Computed values

crystal, space group, system, method, result
Fm-3m Ca(100) on Pm-3n Nb3Ge(100), -, -, r2SCAN+rVV10, work per unit area to separate the interface into two free surfaces 2.02 J/m2; d_min (film–substrate) 2.99 Å; junction contact potential -1.22 eV
rhombohedral RbZn2In2F7, R32, -, DFT-r2SCAN, zz component of the Rb electric-field-gradient tensor in its principal axis system 1.30 ×10²¹ V/m²; η of the EFG at Rb 0.00; magnitude of the Rb quadrupole coupling constant 4.19 MHz; highest-frequency Rb NQR line 2.09 MHz; zz component of the Zn electric-field-gradient tensor in its principal axis system 3.96 ×10²¹ V/m²; η of the EFG at Zn 0.00
orthorhombic RbCeCl4, Pnma, -, r2SCAN+U, zz component of the Rb electric-field-gradient tensor in its principal axis system -2.80 ×10²¹ V/m²; η of the EFG at Rb 0.72; magnitude of the Rb quadrupole coupling constant 9.03 MHz; highest-frequency Rb NQR line 4.89 MHz
CsKBi2O4, C2, -, r2SCAN shifted to the HSE06 gap, refractive index along the b axis at 589 nm 1.95; refractive index at 589 nm for light polarized almost perpendicular to the bc plane 2.00; refractive index at 5° from [001] at a wavelength of 589 nm 2.14
monoclinic CoB2O4, C2/c, -, r2SCAN+U, bulk modulus 195 GPa
Ag(100) on top of LaVO4(011), -, -, r2SCAN+rVV10, d_min (film–substrate) 2.35 Å; interface dipole potential step ΔV 0.418 eV
orthorhombic GaB4N4Sb, Imm2, -, DFT-r2SCAN, lowest ω_opt(Γ) (< 0 if imaginary) -75.62 cm-1
monoclinic SbB3O6, C2, at T = 300 K, DFT-r2SCAN, v_median of heat-carrying phonons 3.6 km/s